Computed values

crystal & symmetry & theory & magnetization M [μB per atom] \\
\hline
FeZn & P4/mmm & r2SCAN meta-GGA & 1.26 \\